At the SevenNet-l3i5 (machine-learned potential) level, RuCe2LiO6 (space group C2/m) shows a bulk modulus of 102 GPa. At the LDA level, V2FeGaN (space group P4/mmm) shows a density of states within about 0.2 eV of the Fermi level of 0.987 states/eV per atom, a spin polarisation near the Fermi level of -2.89 % and a largest spin moment on one atom of 1.433 μB. At the r²SCAN+rVV10 with HSE06 band edges level, a sodium-site vacancy (V_Na) in C2H8NNaO6P2 (space group P-1) (in equilibrium with the host's decomposition products) (remark: further charges may be stable) shows a formation energy with Fermi level at valence band top (charge 0) of 2.37 eV and a formation energy with Fermi level at valence band top (charge -1) of 4.40 eV. According to r2SCAN, ZnPtTi (space group P-3m1) has a computed band gap of 0.00 eV. According to r²SCAN + SOC, Ga3AsSe3 (space group Cm) (remark: The undoped crystal's own electrons and holes change the coefficient by 10 μV/K or more up to 10¹⁸ per cm³ at 900 K, and the second set's often at heavier doping and lower temperature too. Those values hang on the gap, and on giving electrons and holes the same relaxation time. r2SCAN usually makes a gap too narrow. HSE06 gives these bands a gap of 1.31 eV) has a undoped Seebeck coefficient (600 K) of -444 μV/K and a undoped Seebeck coefficient (900 K) of -311 μV/K. At the r2SCAN level, ScGeNO2 (space group Imma) shows a formation energy of -1.86 eV per atom. At the r2SCAN level, HfSe (space group P63/mmc) shows a density of states within about 0.2 eV of the Fermi level of 0.270 states/eV per atom and a mean Fermi velocity of 5.560 10⁵ m/s. According to MACE-MPA-0 (machine-learned potential), Pb3ZrLa4O4 (space group I4mm) has a lowest optical phonon at the zone centre (negative if imaginary) of -46.96 cm⁻¹. According to r2SCAN, Ta2S (space group Pbcm) has a bulk modulus of 159 GPa. According to r²SCAN shifted to the HSE06 gap, BaGe2F6 (space group C2/c) has a refractive index at 589 nm (perpendicular to the ab plane) of 1.64, a refractive index at 589 nm (along b) of 1.68 and a refractive index at 589 nm (along a) of 1.76. According to r2SCAN, a (101) slab of Ta2Al2LaSr3O12 (space group P-4m2) has a surface energy of 1.07 J/m². According to r2SCAN, BiPb4 (space group P-3m1) has a density of states within about 0.2 eV of the Fermi level of 0.573 states/eV per atom. According to r²SCAN + SOC, CuNa3H4 (space group Pmn21) has a valence spin splitting of 4 meV, a valence spin splitting coefficient α of 0.05 eV Å and a conduction spin splitting of 5 meV. At the r2SCAN level, Li5Zr3S8 (space group R-3m) shows an absorption of a small sphere in water (400 to 700 nm) of 3.2 μm²/μm³ and an absorption of a small sphere in water (700 to 1350 nm) of 2.5 μm²/μm³. According to r2SCAN, In5Au2La4 (space group P2/m) has a permittivity at 633 nm (ε1) of -6.9 and a permittivity at 633 nm (ε2) of 18. According to r²SCAN+U, iron orthotantalate (space group Cmmm) has an energy above hull of 33 meV/atom, a density of 7.45 g/cm³ and a formation energy with spin-orbit coupling of -2.556 eV/atom. At the r2SCAN level, Rh2RuNi (space group Pmmm) shows a field gradient Vzz (Ni) of 2.85 ×10²¹ V/m², a field gradient's asymmetry (Ni) of 0.56, a quadrupole coupling size (Ni) of 11.1 MHz, a highest NQR line (Ni) of 5.86 MHz, a field gradient Vzz (Ru) of 1.19 ×10²¹ V/m² and a field gradient's asymmetry (Ru) of 0.35. According to r²SCAN+rVV10, Ca2V2O7(001) [P-1] grown on InGaP2(100) [P-4m2] [zincblende (110)] has a work of separation of 0.56 J/m², a shortest distance across of 2.26 Å and an interface dipole of -1.12 eV. According to MS1, ordered Ba0.5Sr0.25Ca0.25O (space group P2/m) (applied [100]–[010] shear of +5.4%) has an energy relative to the unstrained cell of 7.399 meV/atom and a shear stress of 2.367 GPa. At the r²SCAN+rVV10 with HSE06 band edges level, the ZnSiAs2(100) [I-42d]/ZnGeP2(100) [I-42d] interface, lattice match 3 (remark: not checked against measurements) shows a valence offset (film less substrate) of 0.27 eV and a conduction offset (film less substrate) of 0.09 eV. At the r2SCAN level, ZnBaAsF (space group P4/nmm) shows a mean Bader basin volume (Ba) of 24.8 Å³, a mean Bader basin volume (Zn) of 14.9 Å³, a mean Bader basin volume (As) of 31.1 Å³ and a mean Bader basin volume (F) of 14.9 Å³. According to r²SCAN + SOC, Tl2AsOF5 (space group I4mm) has a valence spin splitting of 0.00 meV, a conduction spin splitting of 4 meV and a conduction spin splitting coefficient α of 0.12 eV Å. According to PBEsol, ZnAg2SiO4 (space group Pc) (under biaxial strain of +0.5% in the (010) plane) has an energy relative to the unstrained cell of 0.266 meV/atom and a mean in-plane stress, positive in tension of 0.776 GPa. According to r²SCAN with HSE06 band edges, the Cd2SeTe(110)–CoAl interface (remark: this method failed a lab check: a barrier's change between two contacts on one III–V crystal; this method failed a lab check: a barrier's change between two nitrides or other such compounds on Si or Ge) has an electron barrier of -0.0854 eV and a hole barrier of 1.18 eV. At the r2SCAN level, Mo3W4Nb4 (space group C2/m) shows a shear modulus of 101 GPa, a Young's modulus of 268 GPa, a Poisson ratio of 0.32, a density of 12.8 g/cm³, a hydrostatic bulk modulus of 252 GPa and a universal anisotropy index of 0.32. At the r²SCAN+rVV10 level, C12H16Cl2O2 (space group P21/c) shows a hole mass (along a) of 3.5 m_e and a hole mass (along b) of 41 m_e. At the r²SCAN+rVV10 level, UCaNa2Se4 (space group P2/m) shows a cohesive energy of 4.38 eV/atom and a density of 5.14 g/cm³. At the r²SCAN+U level, maricite-type VMnAgO4 shows an energy above hull of 11 meV/atom and a density of 5.26 g/cm³. According to HISS, WNbC (space group P4/nmm) has a density of states within about 0.2 eV of the Fermi level of 0.402 states/eV per atom. At the r2SCAN level, In3Au10Ca4 (space group Cmce) (remark: metallic, and in good metals electrons carry most of the heat) shows a bulk over shear modulus of 2.91, a longitudinal sound speed of 3.23 km/s, a transverse sound speed of 1.57 km/s, a mean sound speed of 1.76 km/s, a Debye temperature of 190 K and a minimum lattice thermal conductivity of 0.47 W/(m K). According to r²SCAN+D4, ScGeSe3 (space group Cmc21) has a density of 4.88 g/cm³, an energy above competing phases of 102 meV/atom and a states at Fermi level of 0.22 per eV per atom. At the r²SCAN+U level, Mn2Fe3V(PO4)6 (space group R3) shows an energy above hull of 18 meV/atom and a density of 3.38 g/cm³.